DFT results

DFT-PBEsol predicts that Hf2IrCo3 [R-3m] (remark: doubtful: it relaxed to a cell whose proportions differ from the given one's by over 8%) has a cell volume (hexagonal axes, 18 atoms) of 248.6 Å³.
DFT-r2SCAN gives monoclinic Zr9Be8PbSi8Bi [P2/m, monoclinic] a cell volume of 868.3 Å³ and a number of atoms in the cell of 54.
DFT-PBEsol gives Y2ScGaAlN5 [Cm] a unit cell volume (20 atoms) of 236.6 Å³.
optB88-vdW predicts that trigonal Cd3HgZn2Se6 [P3m1, trigonal] has a volume of the conventional unit cell of 336.8 Å³, a number of atoms in the cell of 12 and a volume per atom of 28.06 Å³.
MACE-MPA-0 (machine-learned potential) gives orthorhombic IrSi [Pmmn, orthorhombic] a unit cell volume (Z = 2) of 54.11 Å³ and a volume per atom of 13.53 Å³.
optB88-vdW gives tetragonal KZnBi [P4/nmm, tetragonal] a unit-cell volume of 190.6 Å³ and a number of formula units Z of 2.
r2SCAN+rVV10 gives monoclinic Y3Bi5Se5S7 [Pm, monoclinic] a cell volume of 498.4 Å³ and a number of formula units Z of 1.
PET-OMAD-S (machine-learned potential) gives orthorhombic TaTi2NbSi8 [Amm2, orthorhombic] a unit cell volume of 341.6 Å³ and a number of formula units Z of 2.
HSEsol predicts that TlAgSe2 [P-31m] has a volume of the conventional unit cell of 649.2 Å³ and a number of formula units Z of 6.
DFT-r2SCAN predicts that trigonal In2TeO6 [P321, trigonal] has a cell volume V of 334.0 Å³ and a number of atoms in the cell of 27.
DFT-r2SCAN predicts that rhombohedral V3Ru3Os2CuGe [R3m, rhombohedral] has a unit-cell volume (hexagonal axes) of 398.4 Å³ and a number of formula units Z of 3.
DFT-r2SCAN predicts that trigonal Mg5ZnSTe5 [P3m1, trigonal] has a unit-cell volume (12 atoms) of 371.0 Å³.